| Compound | Space group | Functional | Largest electro-optic tensor element rij [pm/V] | Largest EO figure of merit n³r [pm/V] | Maximum electro-optic figure of merit n³r/ε (ε along the field) [pm/V] |
|---|---|---|---|---|---|
| ordered ZnSe0.8S0.2 | P3m1 | r2SCAN meta-GGA | 2.46 | 37.8 | 3.99 |
| AgGa5Se4S4 | P-42m | r2SCAN meta-GGA | 3.18 | 50.1 | 5.40 |
| Bi2GeO5 | Cm | r2SCAN meta-GGA | 8.69 | 87.6 | 7.03 |
| AsTeSe2 | P1 | r²SCAN and r²SCAN+rVV10 | 8.93 | 182 | 19.7 |
| Ca2GaAlO5 | Ima2 | r2SCAN meta-GGA | 1.02 | 6.80 | 0.50 |
| CaGa2Sb2O7 | R32 | r2SCAN meta-GGA | 3.37 | 24.6 | 1.39 |
| KPrSiS4 | P21 | r²SCAN and r²SCAN+rVV10 | 1.97 | 18.3 | 1.50 |
| AgGaSiS4 | I-4 | r2SCAN meta-GGA | 4.13 | 52.5 | 6.44 |
| Ga3AlN4 | Cm | r2SCAN meta-GGA | 0.90 | 10.5 | 1.04 |
| C7H7CaNO6 | C2/c | r²SCAN+rVV10 | 0.00 | 0.00 | 0.00 |
| NaY3SiS7 | P63 | r2SCAN meta-GGA | 2.03 | 31.5 | 1.70 |